Calculated properties

Formula & Symmetry & Functional & Largest Pockels coefficient [pm/V] & Largest n3r [pm/V] & Largest n3r over the permittivity along the field [pm/V] \\
\hline
HgAsP & R3m & r2SCAN and r2SCAN+rVV10 & 2.13 & 99.4 & 7.39 \\
BaTeF6 & Fdd2 & r2SCAN meta-GGA & 2.54 & 9.44 & 1.23 \\